monoclinic C6H7Br2NO in No. 14 / r2SCAN + spin-orbit coupling / valence spin splitting: 0.00 meV / valence spin splitting coefficient α: 0.00 eV Å / conduction spin splitting: 0.00 meV / conduction spin splitting coefficient α: 0.00 eV Å
CsRbTiS3 in C2/m / r2SCAN + spin-orbit coupling / valence spin splitting: 0.00 meV / valence spin splitting coefficient α: 0.00 eV Å / conduction spin splitting: 0.00 meV / conduction spin splitting coefficient α: 0.00 eV Å